{"formula": "SrCaAgIn", "sg": "F-43m", "xc": "DFT (r2SCAN)", "stiffness matrix element C11 [GPa]": 44.4, "stiffness matrix element C12 [GPa]": 30.3, "stiffness matrix element C44 [GPa]": 24.2}
{"formula": "C10H12BrNO3", "sg": "P21", "xc": "r2SCAN+rVV10", "stiffness matrix element C44 [GPa]": 4.9, "stiffness matrix element C55 [GPa]": 12.7, "stiffness matrix element C66 [GPa]": 4.2, "stiffness matrix element C15 [GPa]": 7.5, "stiffness matrix element C25 [GPa]": -1.0, "stiffness matrix element C35 [GPa]": 8.0}
{"formula": "Rh2Ga5", "sg": "C2/c", "xc": "DFT (r2SCAN)", "stiffness matrix element C44 [GPa]": 66.4, "stiffness matrix element C55 [GPa]": 71.6, "stiffness matrix element C66 [GPa]": 56.1, "stiffness matrix element C15 [GPa]": 12.0, "stiffness matrix element C25 [GPa]": 11.6, "stiffness matrix element C35 [GPa]": 44.9}
{"formula": "ZrRh2Au", "sg": "P4/mmm", "xc": "DFT (r2SCAN)", "stiffness matrix element C11 [GPa]": 304, "stiffness matrix element C12 [GPa]": 157, "stiffness matrix element C13 [GPa]": 164, "stiffness matrix element C33 [GPa]": 311, "stiffness matrix element C44 [GPa]": 122, "stiffness matrix element C66 [GPa]": 120}
{"formula": "Ta3NbMo4", "sg": "P4/mmm", "xc": "DFT (r2SCAN)", "stiffness matrix element C11 [GPa]": 338, "stiffness matrix element C12 [GPa]": 214, "stiffness matrix element C13 [GPa]": 160, "stiffness matrix element C33 [GPa]": 394, "stiffness matrix element C44 [GPa]": 60.8, "stiffness matrix element C66 [GPa]": 118}
{"formula": "Tl2Ba2CuO6", "sg": "Cmce", "xc": "DFT (r2SCAN)", "stiffness matrix element C11 [GPa]": 138, "stiffness matrix element C12 [GPa]": 58.7, "stiffness matrix element C13 [GPa]": 44.8, "stiffness matrix element C22 [GPa]": 127, "stiffness matrix element C23 [GPa]": 51.6, "stiffness matrix element C33 [GPa]": 125}
{"formula": "Sr2IrN", "sg": "P4/mmm", "xc": "r2SCAN+rVV10", "stiffness matrix element C11 [GPa]": 103, "stiffness matrix element C12 [GPa]": 23.3, "stiffness matrix element C13 [GPa]": 20.5, "stiffness matrix element C33 [GPa]": 369, "stiffness matrix element C44 [GPa]": 10.9, "stiffness matrix element C66 [GPa]": 26.6}
{"formula": "BaSnF6", "sg": "Fm-3m", "xc": "DFT (r2SCAN)", "stiffness matrix element C11 [GPa]": 112, "stiffness matrix element C12 [GPa]": 9.1, "stiffness matrix element C44 [GPa]": 3.9}
{"formula": "Sc5ZrP6", "sg": "C2/m", "xc": "DFT (r2SCAN)", "stiffness matrix element C46 [GPa]": 19.6}
{"formula": "C12H8F2N2", "sg": "P21/c", "xc": "r2SCAN+rVV10", "stiffness matrix element C11 [GPa]": 33.8, "stiffness matrix element C12 [GPa]": 8.1, "stiffness matrix element C13 [GPa]": 12.9, "stiffness matrix element C22 [GPa]": 17.8, "stiffness matrix element C23 [GPa]": 5.9, "stiffness matrix element C33 [GPa]": 23.2}
{"formula": "ScTiFeSi2", "sg": "C2/m", "xc": "DFT (r2SCAN)", "stiffness matrix element C11 [GPa]": 241, "stiffness matrix element C12 [GPa]": 78.1, "stiffness matrix element C13 [GPa]": 45.0, "stiffness matrix element C22 [GPa]": 232, "stiffness matrix element C23 [GPa]": 64.5, "stiffness matrix element C33 [GPa]": 263}
{"formula": "Nb5Zn", "sg": "P4/mmm", "xc": "DFT (r2SCAN)", "stiffness matrix element C11 [GPa]": 233, "stiffness matrix element C12 [GPa]": 153, "stiffness matrix element C13 [GPa]": 123, "stiffness matrix element C33 [GPa]": 252, "stiffness matrix element C44 [GPa]": 25.5, "stiffness matrix element C66 [GPa]": 55.9}